DFT results

According to r²SCAN+rVV10, Ba3Te2S (space group P-3m1, no. 164) (600 K) has a third-order force as a percentage of the second-order force for classical thermal displacements of 29, a % of heat-carrying phonon scattering from 4ph processes of 17 and a coherence contribution to lattice thermal conductivity in percent of 9.
At the r2SCAN level, ZnInON (space group Pca21, no. 29) (600 K) shows a third-order force as a percentage of the second-order force for classical thermal displacements of 28, a % of heat-carrying phonon scattering from 4ph processes of 16 and a coherence contribution to lattice thermal conductivity in percent of 3.
At the r2SCAN level, tantalum monoboride (TaB) (space group Cmcm, no. 63) (300 K) shows a third-order force as a percentage of the second-order force for classical thermal displacements of 9, a % of heat-carrying phonon scattering from 4ph processes of 18 and a coherence contribution to lattice thermal conductivity in percent of 0.00.
According to r2SCAN, PdSiF6 (space group R-3, no. 148) (300 K) has a third-order force as a percentage of the second-order force for classical thermal displacements of 15, a % of heat-carrying phonon scattering from 4ph processes of 15 and a coherence contribution to lattice thermal conductivity in percent of 3.